First-principles data

Crystal	Space group	Theory	b-axis hole effective mass [m_e]	a-axis hole mass m$_{h}$,a [m_e]	Hole effective mass perpendicular to the ab plane [m_e]
potassium strontium zirconium telluride (K$_{2}$SrZrTe$_{4}$)	P2/m, monoclinic	r²SCAN+rVV10	0.19	0.68	2.0